Computed values

| compound | space group | method | result |
|---|---|---|---|
| Ba2Sb2As | Immm | r²SCAN+rVV10 | unscreened intraband plasma energy 3.95 eV; smallest principal value of unscreened ħω_p 0.58 eV; first (lowest) plasmon energy 10.39 eV; total solar absorptance of an opaque surface 51 %; spectral width of the hyperbolic regime 0.47 eV |
| BaIrAl3 | Pm-3m, no. 221 | DFT-r2SCAN | unscreened intraband plasma energy 2.59 eV; first (lowest) plasmon energy 12.39 eV; total solar absorptance of an opaque surface 57 %; visible light transmission (VLT) through a 10 nm film 27 %; ⟨ε_2^inter⟩ (800–2500 nm) 13 |